When MgAl [#166] is calculated with MEAM (force field), the unit cell volume (hexagonal axes, Z = 3) is 119.3 Å³.

When Hg4SSe2Te [#8] is calculated with r²SCAN, the unit cell volume is 482.0 Å³ and the number of formula units Z is 2.

When Pb2Sn2MgCdSe6 [C2] is calculated with PET-OMat-S (machine-learned potential), the conventional cell volume is 645.5 Å³ and the number of atoms in the cell is 24.

When NbW5Mo2 [#139] is calculated with GGA-PBEsol, the unit cell volume is 252.4 Å³ and the number of atoms in the cell is 16.

When LaYTl2Te2S2 [#10] is calculated with r²SCAN+SOC, the unit cell volume is 262.8 Å³ and the number of atoms in the cell is 8.

We ran r²SCAN on Mn3CP [I4/mcm] and found that its cell volume V is 226.4 Å³ and its number of atoms in the cell is 20.

When Sb4As2Se3 [#12] is calculated with optB86b-vdW, the unit cell volume is 494.3 Å³ and the number of formula units Z is 2.

We ran r²SCAN+rVV10 on C16H19N2Sb [P-1] and found that its unit cell volume (Z = 2) is 693.1 Å³.